{"formula": "Ga0.367In0.633N", "sg": "P6_3mc, No. 186", "case": "random solid solution", "xc": "HSE", "theoretical band gap [eV]": 1.4}